Simulation summary

We ran r2SCAN+rVV10 on CaRu2Si2 (space group I4/mmm) and found that its total magnetization per formula unit is 0.00 Bohr magnetons.
When cubic perovskite TlMnCl3 (space group Pm-3m) is calculated with rVV10 (remark: in its own antiferromagnetic order), the total spin moment is 0.00 μB per formula unit.
We ran GGA-PBE on LiBe2H5 (space group P2) and found that its net moment is 0.00 μB/formula unit.
When Hf2ZrCo (space group P4/mmm) is calculated with r²SCAN, the net moment is 1.18 μB/formula unit.
When Co4InAs3 (space group Imm2) is calculated with r²SCAN, the total spin moment is 0.00 μB per formula unit.
When Rb2AuI (space group Fm-3m) is calculated with r²SCAN, the magnetic moment is 0.00 μB/formula unit.
When Sr19Sn5Te24 (space group Pm) is calculated with r2SCAN+rVV10, the net moment is 0.00 μB/formula unit.
When Ba3SrRh2O9 (space group P-3m1) is calculated with v2-sregTM, the total magnetic moment is 4.00 μB/formula unit.
When IrSbTe (space group P213) is calculated with r²SCAN, the magnetic moment per formula unit is 0.00 μB.
When TaCoB (space group Pnma) is calculated with r²SCAN (remark: the magnetic order is undecided), the total spin moment per formula unit is 0.41 μB.
We ran r²SCAN on hafnon (HfSiO4) and found that its total magnetic moment is 0.00 μB/formula unit.
When AgNS2O4F2 (space group C2) is calculated with r²SCAN, the magnetic moment per formula unit is 0.00 μB.
We ran GGA-PBE on L12-ordered PtFe3 and found that its total magnetization per formula unit is 8.56 Bohr magnetons.
We ran r²SCAN on SrAl2O4 (space group C2) and found that its magnetic moment is 0.00 μB/formula unit.
We ran r2SCAN+rVV10 on FeCoNi6 (space group Fm-3m) and found that its magnetic moment per formula unit is 9.44 μB.
When Mn15Si26 (space group I-42d) is calculated with r2SCAN+D3, the net moment is 0.97 μB/formula unit.